DFT results

Task: estimate the DFT-r2SCAN result for TaNbCo intermetallic (space group Fmmm).
Answer: B0 223 GPa

Task: estimate the r2SCAN+rVV10 result for the (100) surface of NaNiO2 (space group Pmmn) (5.6 Å film).
Answer: surface energy γ 2.2 J/m²